r2SCAN with HSE06 band edges run on monoclinic Ba2CaO6U in C2/m, Nb incorporated on the U sublattice (NbU) finished: number of unpaired electrons in the +1 charge state = 0.00, number of unpaired electrons in the 0 charge state = 1, number of unpaired electrons in the -1 charge state = 0.00
r2SCAN + SOC run on monoclinic Mg2Te3Zn in Cc, conduction-band electrons finished: thermopower S with 1e+18 carriers/cm³ at 900 K = -491 μV/K, thermopower S with 1e+19 carriers/cm³ at 900 K = -307 μV/K, thermopower S with 1e+20 carriers/cm³ at 900 K = -195 μV/K, thermopower S with 1e+21 carriers/cm³ at 900 K = -124 μV/K
r2SCAN+U run on BaCrP2O7 in P-1 finished: magnetic moment = 0.00 μ_B/atom
r2SCAN+rVV10 run on Na3PaSe4 in Cmmm finished: nearest-neighbour Pa–Se distance = 2.69 Å, nearest-neighbour Na–Se distance = 2.90 Å